First-principles data

crystal  symmetry  method  result
orthorhombic Al1 S1 Tm2  Cmcm, no. 63  Boltzmann equation in r2SCAN  r2SCAN BTE coherent share of κ_lat at 300 K 1.15 %; mean fractional phonon linewidth at T = 300 K from r²SCAN Boltzmann transport calculations 1.24 %
ZnSc2O4 spinel  -  Boltzmann equation in r2SCAN  r2SCAN BTE coherent share of κ_lat at 300 K 3.54 %; ratio of largest to smallest principal lattice thermal conductivity at 300 K from the phonon Boltzmann equation at the r²SCAN level 1.00; minimum principal component of κph(300 K) from the BTE at the r²SCAN level 15.31 W m-1 K-1; mean fractional phonon linewidth at T = 300 K from r²SCAN Boltzmann transport calculations 1.76 %; average κL (r2SCAN, 300 K) 15.3 W m-1 K-1
tetragonal Cd1 Mg1 S2  P-4m2, no. 115  Boltzmann equation in r2SCAN+rVV10  r2SCAN BTE coherent share of κ_lat at 300 K 0.71 %; ratio of largest to smallest principal lattice thermal conductivity at 300 K from the phonon Boltzmann equation at the r²SCAN level 1.38; minimum principal component of κph(300 K) from the BTE at the r²SCAN level 8.99 W m-1 K-1; mean fractional phonon linewidth at T = 300 K from r²SCAN Boltzmann transport calculations 1.42 %; isotropically averaged lattice contribution to the thermal conductivity at 300 K (vdW-corrected r2SCAN) 11.3 W m-1 K-1
CsBe4P3  P4/mmm  Boltzmann equation in r2SCAN+rVV10  r2SCAN BTE coherent share of κ_lat at 300 K 2.07 %; ratio of largest to smallest principal lattice thermal conductivity at 300 K from the phonon Boltzmann equation at the r²SCAN level 3.83; minimum principal component of κph(300 K) from the BTE at the r²SCAN level 3.67 W m-1 K-1; mean fractional phonon linewidth at T = 300 K from r²SCAN Boltzmann transport calculations 1.38 %; average lattice thermal conductivity at 300 K from the Boltzmann transport equation with r2SCAN 10.60 W m-1 K-1
orthorhombic Ac2 Ge1 O5  Pnma, no. 62  Boltzmann equation in r2SCAN  r2SCAN BTE coherent share of κ_lat at 300 K 42.25 %; lattice thermal conductivity anisotropy κ_max/κ_min at 300 K (r2SCAN) 1.58; lattice thermal conductivity along the least conductive direction at 300 K (r2SCAN) 1.10 W m-1 K-1; mean relative phonon linewidth at 300 K (r2SCAN) 6.3 %; average lattice thermal conductivity at 300 K from the Boltzmann transport equation with r2SCAN 1.34 W m-1 K-1
HgAl2Te4  I-4  Boltzmann equation in r2SCAN  r2SCAN BTE coherent share of κ_lat at 300 K 2.00 %; ratio of largest to smallest principal lattice thermal conductivity at 300 K from the phonon Boltzmann equation at the r²SCAN level 1.03; minimum principal component of κph(300 K) from the BTE at the r²SCAN level 1.82 W m-1 K-1; mean fractional phonon linewidth at T = 300 K from r²SCAN Boltzmann transport calculations 1.40 %; average lattice thermal conductivity at 300 K from the Boltzmann transport equation with r2SCAN 1.86 W m-1 K-1; direction-averaged κL (r2SCAN, 300 K, 20 nm grains) 0.58 W m-1 K-1
orthorhombic Er1 I1 Te1  Pmmn, no. 59  Boltzmann equation in r2SCAN+rVV10  r2SCAN BTE coherent share of κ_lat at 300 K 1.70 %; ratio of largest to smallest principal lattice thermal conductivity at 300 K from the phonon Boltzmann equation at the r²SCAN level 7.72; minimum principal component of κph(300 K) from the BTE at the r²SCAN level 0.57 W m-1 K-1; mean fractional phonon linewidth at T = 300 K from r²SCAN Boltzmann transport calculations 1.55 %; isotropically averaged lattice contribution to the thermal conductivity at 300 K (vdW-corrected r2SCAN) 3.02 W m-1 K-1
PrB3O6  C2/c  Boltzmann equation in r2SCAN+rVV10  r2SCAN BTE coherent share of κ_lat at 300 K 7.00 %; ratio of largest to smallest principal lattice thermal conductivity at 300 K from the phonon Boltzmann equation at the r²SCAN level 2.86; minimum principal component of κph(300 K) from the BTE at the r²SCAN level 3.86 W m-1 K-1; mean fractional phonon linewidth at T = 300 K from r²SCAN Boltzmann transport calculations 1.50 %; isotropically averaged lattice contribution to the thermal conductivity at 300 K (vdW-corrected r2SCAN) 6 W m-1 K-1